First-principles data

Task: estimate the r²SCAN+U result for BaCo(SeO3)2 (space group Pnma).
Answer: rms displacement along one axis at 298 K (Ba) 0.107 Å, rms displacement along one axis at 298 K (Co) 0.087 Å, rms displacement along one axis at 298 K (Se) 0.088 Å and rms displacement along one axis at 298 K (O) 0.117 Å

Task: estimate the r²SCAN+rVV10 result for Mg(HSeO3)2·4H2O (space group C2/c).
Answer: rms displacement along one axis at 298 K (Mg) 0.115 Å, rms displacement along one axis at 298 K (H) 0.187 Å, rms displacement along one axis at 298 K (Se) 0.126 Å and rms displacement along one axis at 298 K (O) 0.154 Å